First-principles data

r2SCAN run on MnBaGe (P4/nmm) finished: formation energy = -0.54 eV atom⁻¹
PBEsol run on IrGe (Pnma) finished: modulus of rigidity = 65 GPa, modulus of elasticity = 174 GPa